Ba2Pt3O8 (barium platinum oxide) in R-3m, at 300 K by DFT (r2SCAN) -> median heat-carrier MFP 59 nm, median group velocity vg of the heat carriers 2.3 km/s, median τ of heat-carrying phonons 23 ps
B3 BeS, at 600 K by DFT (r2SCAN) -> median heat-carrier MFP 56 nm, median group velocity vg of the heat carriers 4.9 km/s, median τ of heat-carrying phonons 10 ps
Mg2SnSiAs4 in I-4, at 600 K by r2SCAN+rVV10 -> median heat-carrier MFP 110 nm, median group velocity vg of the heat carriers 2.4 km/s, median τ of heat-carrying phonons 37 ps
RbDyS2 (rubidium dysprosium sulfide) in R-3m, at 300 K by r2SCAN+rVV10 -> median heat-carrier MFP 28 nm, median group velocity vg of the heat carriers 2.0 km/s, median τ of heat-carrying phonons 14 ps
Sc4Te5S in C2/m, at 300 K by r2SCAN+rVV10 -> median heat-carrier MFP 27 nm, median group velocity vg of the heat carriers 1.8 km/s, median τ of heat-carrying phonons 15 ps
MgZnSe2 (magnesium zinc selenide) in Cm, at 300 K by r2SCAN+rVV10 -> median heat-carrier MFP 120 nm, median group velocity vg of the heat carriers 2.3 km/s, median τ of heat-carrying phonons 49 ps
HfTiO4 (hafnium titanium oxide) in P-1, at 300 K by DFT (r2SCAN) -> median heat-carrier MFP 25 nm, median group velocity vg of the heat carriers 3.0 km/s, median τ of heat-carrying phonons 7.1 ps
NiSeO4 in Cmcm, at 300 K by r2SCAN+U -> median heat-carrier MFP 38 nm, median group velocity vg of the heat carriers 3.0 km/s, median τ of heat-carrying phonons 11 ps
BiI2Br in C2/m, at 300 K by r2SCAN+rVV10 -> median heat-carrier MFP 8.2 nm, median group velocity vg of the heat carriers 0.97 km/s, median τ of heat-carrying phonons 8.0 ps
Sc2Se3 (scandium selenide) in Immm, at 300 K by DFT (r2SCAN) -> median heat-carrier MFP 37 nm, median group velocity vg of the heat carriers 2.5 km/s, median τ of heat-carrying phonons 15 ps
CuInGeSe4 in I-4, at 600 K by r2SCAN+rVV10 -> median heat-carrier MFP 38 nm, median group velocity vg of the heat carriers 1.8 km/s, median τ of heat-carrying phonons 17 ps
CdSnAsP in Cc, at 600 K by r2SCAN+rVV10 -> median heat-carrier MFP 140 nm, median group velocity vg of the heat carriers 2.2 km/s, median τ of heat-carrying phonons 60 ps
CuIrSiS4 in Imma, at 300 K by DFT (r2SCAN) -> median heat-carrier MFP 200 nm, median group velocity vg of the heat carriers 3.2 km/s, median τ of heat-carrying phonons 55 ps
V3B4 in Immm, at 300 K by DFT (r2SCAN) -> median heat-carrier MFP 330 nm, median group velocity vg of the heat carriers 6.0 km/s, median τ of heat-carrying phonons 51 ps
MnCr(PO4)2 in P2_1/m, at 600 K by r2SCAN+U -> median heat-carrier MFP 25 nm, median group velocity vg of the heat carriers 3.8 km/s, median τ of heat-carrying phonons 6.2 ps
perovskite NdMnO3, at 600 K by r2SCAN+U -> median heat-carrier MFP 16 nm, median group velocity vg of the heat carriers 2.9 km/s, median τ of heat-carrying phonons 4.7 ps